r2SCAN predicts that tetragonal Au-Pb-Bi compound AuPbBi (I4mm) has a magnetization M of 0.0 μ_B/atom.
r2SCAN predicts that cubic lithium yttrium rhodium antimonide (LiYRhSb) (F-43m) has a magnetization M of 0.0 μ_B/atom.
r2SCAN gives ZrTcAs (P-62m) (remark: the magnetic order is undecided) a magnetization M of 0.0 μ_B/atom.
r2SCAN gives monoclinic Gd2OS2 (P2_1/c) a magnetization M of 0.0 μ_B/atom.
r2SCAN gives tetragonal titanium copper hydride (Ti2CuH3) (I4/mmm) (remark: the magnetic order is undecided) a magnetization M of 0.0 μ_B/atom.
PBEsol predicts that tetragonal barium nickel phosphide (BaNi2P2) (I4/mmm) has a magnetization M of 0.0 μ_B/atom.
r2SCAN gives rhombohedral cesium lead hydride (CsPbH) (R-3m) a magnetization M of 0.0 μ_B/atom.
r²SCAN+U+rVV10 gives cubic manganese molybdenum oxide (MnMo2O4) (Fd-3m) a magnetization M of 0.0 μ_B/atom.
PBE predicts that TlInS2-III (P6_3/mmc) has a magnetization M of 0.0 μ_B/atom.
r2SCAN gives monoclinic YFe5PS3 (Pm) (remark: the magnetic order is undecided) a magnetization M of 0.0 μ_B/atom.
PBE predicts that tetragonal nickel palladium sulfide (Ni3PdS4) (P4_2/m) has a magnetization M of 0.0 μ_B/atom.
r2SCAN predicts that rhombohedral strontium cerium nitride (SrCeN2) (R-3m) has a magnetization M of 0.0 μ_B/atom.
r²SCAN+rVV10 predicts that orthorhombic MnI2·2H2O (Pmm2) has a magnetization M of 0.0 μ_B/atom.
r²SCAN+rVV10 gives hexagonal uranium zirconium antimonide (U3ZrSb5) (P6_3/mcm) a magnetization M of 0.9 μ_B/atom.
r²SCAN+U gives trigonal sodium chromium chloride (Na3CrCl6) (P-31c) (remark: the magnetic order is undecided) a magnetization M of 0.3 μ_B/atom.
r2SCAN predicts that CsZnGaTe3 (C2221) has a magnetization M of 0.0 μ_B/atom.
PBE gives CoWO2F4 (Cm) a magnetization M of 0.0 μ_B/atom.
r2SCAN predicts that orthorhombic Ge3TeS2 (Pnma) has a magnetization M of 0.0 μ_B/atom.
LDA gives monoclinic cesium gold fluoride (CsAu2F7) (Cc) a magnetization M of 0.0 μ_B/atom.
r2SCAN predicts that tetragonal calcium zinc phosphide (CaZnP2) (P4/mmm) has a magnetization M of 0.0 μ_B/atom.
r²SCAN+rVV10 predicts that beta-HfNI has a magnetization M of 0.0 μ_B/atom.
r²SCAN+rVV10 gives rhombohedral CdCN2 (R3) a magnetization M of 0.0 μ_B/atom.
r²SCAN+U gives rutile-type VF2 a magnetization M of 0.0 μ_B/atom.
r²SCAN+rVV10 gives clinohedrite (CaZnSiO4·H2O) a magnetization M of 0.0 μ_B/atom.
vdW-DF3-opt2 gives rhombohedral silver bromide (AgBr3) (R-3m) a magnetization M of 0.0 μ_B/atom.
PBE predicts that hexagonal lutetium vanadium antimonide (Lu6VSb2) (P-62m) has a magnetization M of 0.0 μ_B/atom.
r2SCAN predicts that SmRh3B (Pm-3m) (remark: 4f moments left out; the magnetic order is undecided) has a magnetization M of 0.1 μ_B/atom.
r²SCAN+U gives orthorhombic perovskite NaMnF3 a magnetization M of 0.0 μ_B/atom.
r²SCAN+rVV10 gives cubic copper chromium selenide (CuCr2Se4) (Fd-3m) a magnetization M of 0.7 μ_B/atom. In the lab, it shows a saturation moment per atom of 0.706 μB (normal spinel).
r²SCAN+rVV10 predicts that monoclinic thallium copper oxide (TlCuO) (C2/m) has a magnetization M of 0.0 μ_B/atom.
r2SCAN gives cubic lithium barium antimonide (LiBaSb) (F-43m) a magnetization M of 0.0 μ_B/atom.
r2SCAN predicts that orthorhombic Zn2(PO4)(OH) (Pnnm) has a magnetization M of 0.0 μ_B/atom.